Computed values

Q: What does isotropic Eliashberg theory in r²SCAN give for TiNb2C2 in R-3m?
A: The superconducting temperature by isotropic Eliashberg theory in r2SCAN is 0.0 K.